Calculated properties

crystal & symmetry & theory & result \\
\hline
Ca$_{2}$Ni$_{3}$Ge$_{2}$ & #51 & DFT-r2SCAN & bulk resistivity times mean free path along the axis where the product is largest 74.6 ×10⁻¹⁶ Ω m² \\
Zr$_{5}$InSb$_{3}$ & #193 & DFT-r2SCAN & bulk resistivity times mean free path along the axis where the product is largest 35.2 ×10⁻¹⁶ Ω m² \\
GaAlSn & #11 & DFT-r2SCAN & bulk resistivity times mean free path along the axis where the product is largest 11.1 ×10⁻¹⁶ Ω m² \\
Ce1 Mn2 Na3 Se6 & C2/m, No. 12 & DFT-r2SCAN & bulk resistivity times mean free path along the axis where the product is largest 277 ×10⁻¹⁶ Ω m²; charge-current spin polarization P$_{j}$ 100 % \\
BaAgGe & Pmma & DFT-r2SCAN & bulk resistivity times mean free path along the axis where the product is largest 57.0 ×10⁻¹⁶ Ω m² \\
LaCo$_{6}$As$_{4}$ & #187 & DFT-r2SCAN & bulk resistivity times mean free path along the axis where the product is largest 57.1 ×10⁻¹⁶ Ω m² \\
Ni$_{3}$Rh$_{2}$Cu & #70 & DFT-r2SCAN & bulk resistivity times mean free path along the axis where the product is largest 13.1 ×10⁻¹⁶ Ω m²; charge-current spin polarization P$_{j}$ 35 % \\
Ga$_{6}$Sn & #125 & DFT-r2SCAN & bulk resistivity times mean free path along the axis where the product is largest 12.6 ×10⁻¹⁶ Ω m² \\